Calculated properties

| crystal | space group | system | functional | remark | result |
|---|---|---|---|---|---|
| CaCo2O4 | #62 | Ca vacancy defect, in the growth that favours it most | r2SCAN with HSE06 band edges | - | ΔEf(q = -2) with the Fermi energy at the VBM 5.10 eV |
| LaYZn2As2O2 | P4mm | Se on As's site, site 1a at 0 0 0.46, in the growth that favours it most | r2SCAN with HSE06 band edges | - | ΔEf(q = +1) with the Fermi energy at the VBM 0.13 eV; ΔEf(q = 0) with the Fermi energy at the VBM 1.70 eV; ΔEf(q = -1) with the Fermi energy at the VBM 3.33 eV |
| KZn4P3 | #166 | K vacancy defect, in the growth that favours it most | r2SCAN with HSE06 band edges | - | ΔEf(q = 0) with the Fermi energy at the VBM 0.79 eV; ΔEf(q = -1) with the Fermi energy at the VBM 0.80 eV |
| rhombohedral AgBiSe2 | R-3m | Bi vacancy, in the growth that favours it most | r2SCAN with HSE06 band edges | further charges may be stable | ΔEf(q = +1) with the Fermi energy at the VBM 1.22 eV; ΔEf(q = -3) with the Fermi energy at the VBM 1.46 eV |
| CdGa4As4S | #160 | As vacancy defect, site 3a at 0 0 0.05, in the growth that favours it most | r2SCAN with HSE06 band edges | further charges may be stable | ΔEf(q = +3) with the Fermi energy at the VBM 1.50 eV; ΔEf(q = +2) with the Fermi energy at the VBM 1.82 eV; ΔEf(q = +1) with the Fermi energy at the VBM 1.58 eV; ΔEf(q = 0) with the Fermi energy at the VBM 2.30 eV; ΔEf(q = -1) with the Fermi energy at the VBM 3.06 eV; ΔEf(q = -2) with the Fermi energy at the VBM 4.46 eV |
| GaAlN2 | #26 | Fe replacing Ga, in the growth that favours it most | r2SCAN with HSE06 band edges | - | ΔEf(q = +2) with the Fermi energy at the VBM 0.36 eV; ΔEf(q = +1) with the Fermi energy at the VBM 0.59 eV; ΔEf(q = 0) with the Fermi energy at the VBM 1.39 eV; ΔEf(q = -1) with the Fermi energy at the VBM 4.88 eV; ΔEf(q = -2) with the Fermi energy at the VBM 10.20 eV |
| AgCuAl2Se4 | #121 | Gd replacing Ag, in the growth that favours it most | r2SCAN with HSE06 band edges | - | ΔEf(q = +1) with the Fermi energy at the VBM 2.03 eV; ΔEf(q = 0) with the Fermi energy at the VBM 2.98 eV; ΔEf(q = -1) with the Fermi energy at the VBM 5.26 eV |
| CsKZrS3 | #15 | N replacing S, site 8f at 0.22 0.04 0.5, in the growth that favours it most | r2SCAN+rVV10 with HSE06 band edges | - | ΔEf(q = +3) with the Fermi energy at the VBM 0.51 eV; ΔEf(q = +2) with the Fermi energy at the VBM 0.74 eV; ΔEf(q = +1) with the Fermi energy at the VBM 0.99 eV; ΔEf(q = 0) with the Fermi energy at the VBM 1.86 eV; ΔEf(q = -1) with the Fermi energy at the VBM 2.85 eV |
| BaCa5Te6 | C2/m | Mn on Ca's site, site 2d at 0 0.5 0.5, in the growth that favours it most | r2SCAN+rVV10 with HSE06 band edges | - | ΔEf(q = -1) with the Fermi energy at the VBM 3.15 eV |
| strontium zinc oxide | #62 | Sr vacancy defect, in the growth that favours it most | r2SCAN with HSE06 band edges | - | ΔEf(q = 0) with the Fermi energy at the VBM 4.33 eV; ΔEf(q = -2) with the Fermi energy at the VBM 5.20 eV |
| LaInS3 | #62 | La-on-In antisite defect, in the growth that favours it most | r2SCAN with HSE06 band edges | - | ΔEf(q = +2) with the Fermi energy at the VBM 0.73 eV; ΔEf(q = +1) with the Fermi energy at the VBM 0.76 eV; ΔEf(q = 0) with the Fermi energy at the VBM 1.01 eV |
| rhombohedral YOF | R-3m | C on O's site, in the growth that favours it most | r2SCAN with HSE06 band edges | further charges may be stable | ΔEf(q = +4) with the Fermi energy at the VBM -7.98 eV; ΔEf(q = +3) with the Fermi energy at the VBM -5.15 eV; ΔEf(q = +2) with the Fermi energy at the VBM -2.66 eV; ΔEf(q = 0) with the Fermi energy at the VBM 4.02 eV; ΔEf(q = -1) with the Fermi energy at the VBM 7.59 eV |
| CaZrV2O8 | #119 | Al replacing Zr, in the growth that favours it most | r2SCAN with HSE06 band edges | - | ΔEf(q = +2) with the Fermi energy at the VBM 2.89 eV; ΔEf(q = 0) with the Fermi energy at the VBM 3.92 eV; ΔEf(q = -1) with the Fermi energy at the VBM 4.96 eV |
| Ca2MgO3 | #164 | Li replacing Ca, in the growth that favours it most | r2SCAN with HSE06 band edges | further charges may be stable | ΔEf(q = +1) with the Fermi energy at the VBM 1.91 eV; ΔEf(q = 0) with the Fermi energy at the VBM 1.12 eV; ΔEf(q = -1) with the Fermi energy at the VBM 2.19 eV |
| CaB4S7 | #31 | B vacancy defect, site 4b at 0.25 0.17 0.39, in the growth that favours it most | r2SCAN with HSE06 band edges | further charges may be stable | ΔEf(q = -3) with the Fermi energy at the VBM 6.86 eV |
| CaIr2P2 | #154 | P vacancy defect, in the growth that favours it most | r2SCAN with HSE06 band edges | - | ΔEf(q = -3) with the Fermi energy at the VBM 2.88 eV |
| SrCaTeSe | R3m | Sr vacancy, in the growth that favours it most | r2SCAN+rVV10 with HSE06 band edges | - | ΔEf(q = +2) with the Fermi energy at the VBM 1.69 eV; ΔEf(q = -1) with the Fermi energy at the VBM 2.49 eV; ΔEf(q = -2) with the Fermi energy at the VBM 3.27 eV |
| Ag2HgSnTe3S | Cm | Hg vacancy, in the growth that favours it most | r2SCAN+rVV10 with HSE06 band edges | further charges may be stable | ΔEf(q = 0) with the Fermi energy at the VBM 1.18 eV; ΔEf(q = -1) with the Fermi energy at the VBM 1.50 eV; ΔEf(q = -2) with the Fermi energy at the VBM 1.65 eV |
| magnesium cyanamide | #166 | Li interstitial defect, in the growth that favours it most | r2SCAN with HSE06 band edges | further charges may be stable | ΔEf(q = +1) with the Fermi energy at the VBM -1.23 eV |
| dicalcium germanide | #225 | Li interstitial defect, in the growth that favours it most | r2SCAN with HSE06 band edges | - | ΔEf(q = +1) with the Fermi energy at the VBM -0.83 eV; ΔEf(q = 0) with the Fermi energy at the VBM 0.17 eV |
| HgZn2Te3 | #9 | Zn-on-Hg antisite defect, in the growth that favours it most | r2SCAN+rVV10 with HSE06 band edges | - | ΔEf(q = 0) with the Fermi energy at the VBM 0.05 eV |
| Sr2ZnBiP | #11 | Sr vacancy defect, site 2e at 0.19 0.25 0.39, in the growth that favours it most | r2SCAN+rVV10 with HSE06 band edges | - | ΔEf(q = 0) with the Fermi energy at the VBM 2.89 eV; ΔEf(q = -1) with the Fermi energy at the VBM 2.89 eV; ΔEf(q = -2) with the Fermi energy at the VBM 2.92 eV |
| CuAu-ordered Ga2AsP | - | C replacing P, in the growth that favours it most | r2SCAN with HSE06 band edges | - | ΔEf(q = 0) with the Fermi energy at the VBM 2.24 eV; ΔEf(q = -1) with the Fermi energy at the VBM 2.27 eV |
| lithium hydrazinium fluoroberyllate | #33 | F vacancy defect, site 4a at -0.0 0.86 0.48, in equilibrium with the phases into which the crystal would decompose | r2SCAN with HSE06 band edges | further charges may be stable | ΔEf(q = +2) with the Fermi energy at the VBM -1.01 eV; ΔEf(q = +1) with the Fermi energy at the VBM -1.83 eV |
| Bi4Se3S3 | #26 | Se self-interstitial, in the growth that favours it most | r2SCAN+rVV10 with HSE06 band edges | further charges may be stable | ΔEf(q = +4) with the Fermi energy at the VBM -0.97 eV; ΔEf(q = +3) with the Fermi energy at the VBM -0.66 eV; ΔEf(q = +2) with the Fermi energy at the VBM -0.42 eV; ΔEf(q = -1) with the Fermi energy at the VBM 3.03 eV |
| BiScO4 | #65 | N replacing O, site 4j at 0 0.2 0.5, in equilibrium with the phases into which the crystal would decompose | r2SCAN with HSE06 band edges | - | ΔEf(q = +1) with the Fermi energy at the VBM 5.69 eV; ΔEf(q = 0) with the Fermi energy at the VBM 5.76 eV; ΔEf(q = -1) with the Fermi energy at the VBM 7.82 eV |
| Zr3Sn2Se8 | #12 | H interstitial defect, in the growth that favours it most | r2SCAN+rVV10 with HSE06 band edges | further charges may be stable | ΔEf(q = +1) with the Fermi energy at the VBM 0.60 eV; ΔEf(q = -1) with the Fermi energy at the VBM 2.22 eV |
| HZO | #4 | Al replacing Zr, in the growth that favours it most | r2SCAN with HSE06 band edges | further charges may be stable | ΔEf(q = +1) with the Fermi energy at the VBM 1.45 eV; ΔEf(q = 0) with the Fermi energy at the VBM 2.70 eV; ΔEf(q = -1) with the Fermi energy at the VBM 3.79 eV |
| Sb2F7 | #11 | Cl replacing F, site 4f at 0.09 0.01 0.78, in the growth that favours it most | r2SCAN+rVV10 with HSE06 band edges | further charges may be stable | ΔEf(q = +2) with the Fermi energy at the VBM -2.13 eV; ΔEf(q = 0) with the Fermi energy at the VBM 0.93 eV |
| silver copper sulfide | #62 | Mg replacing Cu, in the growth that favours it most | r2SCAN with HSE06 band edges | further charges may be stable | ΔEf(q = +1) with the Fermi energy at the VBM 0.94 eV; ΔEf(q = -1) with the Fermi energy at the VBM 3.11 eV |
| Ag10Si3S11 | #2 | S vacancy defect, site 2i at 0.28 0.16 0.61, in the growth that favours it most | r2SCAN with HSE06 band edges | further charges may be stable | ΔEf(q = +2) with the Fermi energy at the VBM 0.64 eV; ΔEf(q = +1) with the Fermi energy at the VBM 1.54 eV; ΔEf(q = 0) with the Fermi energy at the VBM 1.68 eV |
| smithsonite (zinc carbonate) | - | H interstitial defect, in the growth that favours it most | r2SCAN with HSE06 band edges | - | ΔEf(q = +1) with the Fermi energy at the VBM -1.12 eV; ΔEf(q = -1) with the Fermi energy at the VBM 5.33 eV |